We ran GGA-PBE on tungsten(IV) selenide (space group C2/m) and found that its volume of the conventional unit cell (Z = 4) is 304.2 Å³.
When Ba3Ni2O5 (space group C2) is calculated with r2SCAN+U, the volume of the conventional unit cell (40 atoms) is 706.0 Å³.
We ran r²SCAN on Zr2Mn3Ge (space group R-3m) and found that its volume of the conventional unit cell (hexagonal axes, 18 atoms) is 297.2 Å³ and its volume per atom is 16.51 Å³.
When MoTcTe2 (space group Pm) is calculated with r2SCAN+rVV10, the volume of the conventional unit cell is 318.0 Å³ and the number of formula units Z is 3.
When Pb3SnS4 (space group P4/mmm) is calculated with rSCAN, the volume of the conventional unit cell is 209.2 Å³ and the number of formula units Z is 1.
We ran r²SCAN on CoIr2Se6 (space group Pnnm) and found that its volume of the conventional unit cell is 341.3 Å³ and its number of atoms in the cell is 18.
When ZnO (space group F-43m) is calculated with GGA-PBEsol, the volume of the conventional unit cell (8 atoms) is 94.24 Å³.
When antifluorite dilithium selenide (space group Fm-3m) is calculated with GGA-PBEsol, the volume of the conventional unit cell (Z = 4) is 209.4 Å³.
We ran r²SCAN on CrRh5 (space group Cmmm) and found that its volume of the conventional unit cell is 163.3 Å³ and its number of formula units Z is 2.
When NaN3 (space group C2/m) is calculated with r2SCAN+D3(BJ), the volume of the conventional unit cell is 108.7 Å³ and the number of atoms in the cell is 8.
When Zn2GaAl6 (space group C2/m) is calculated with r²SCAN, the volume of the conventional unit cell (18 atoms) is 295.0 Å³.
When Ca2GeTe3 (space group Immm) is calculated with GGA-PBEsol, the volume of the conventional unit cell (12 atoms) is 354.8 Å³ and the volume per atom is 29.57 Å³.